MgIr2In (space group Fm-3m); r²SCAN; wavenumber of the lowest-lying optical phonon at the Brillouin zone centre (negative if imaginary): 132.1 cm⁻¹; orientation-averaged linear thermal expansion coefficient αL(300 K): 8.852 ppm/°C; mean Gruneisen parameter ⟨γ⟩ (300 K): 1.986; heat capacity at constant pressure (300 K): 95.44 J/(mol K); entropy S at T = 298.15 K: 135.04 J/(mol K)
NbCr₃CN₃ (space group P3m1, No. 156); PBEsol+DMFT; Sommerfeld parameter γ: 14.400 mJ/(mol K²)